* LaRu2Si2N (I4/mmm), +3% uniaxial strain along [110]: PET-OMat-S (machine-learned potential) lowest optical phonon at the zone centre (negative if imaginary) 26.67 cm⁻¹
* Al2NiRh (I-4m2): HSEsol lowest optical phonon at the zone centre (negative if imaginary) 134.4 cm⁻¹
* AsLa4PSb2 (P2/m), uniaxially strained by -0.5% along [001]: DFT (r2SCAN) lowest optical phonon at the zone centre (negative if imaginary) 69.46 cm⁻¹
* Cd5S5TeZn (Cm): DFT (r2SCAN) lowest optical phonon at the zone centre (negative if imaginary) -54.90 cm⁻¹